DFT results

AsCrTe (Pca21); r2SCAN; electric field gradient Vzz at Cr -0.30 ×10²¹ V/m²; ηQ(Cr) 0.49; magnitude of the Cr quadrupole coupling constant 1.07 MHz; highest pure quadrupole resonance frequency of chromium 0.556 MHz; electric field gradient Vzz at As 30.2 ×10²¹ V/m²; ηQ(As) 0.03
MoPdPt4 (C2/m); r2SCAN; electric field gradient Vzz at Mo 4.38 ×10²¹ V/m²; ηQ(Mo) 0.48; magnitude of the Mo quadrupole coupling constant 2.33 MHz; highest pure quadrupole resonance frequency of molybdenum 0.672 MHz; electric field gradient Vzz at Pd 6.07 ×10²¹ V/m²; ηQ(Pd) 0.16